crystal & space group & functional & result \\
\hline
FePt2Zn & P4/mmm, no. 123 & optB88-vdW & unit cell volume 57.35 Å³; number of formula units Z 1 \\
ordered Ge0.125Si0.875 & Cmm2, no. 35 & r2SCAN meta-GGA & unit cell volume (16 atoms) 344.5 Å³ \\
CaAgPO4 & Cmcm, no. 63 & r2SCAN meta-GGA & unit cell volume 359.2 Å³; number of formula units Z 4 \\
NiSi2 & Fm-3m & r2SCAN meta-GGA & unit cell volume (Z = 4) 155.8 Å³ \\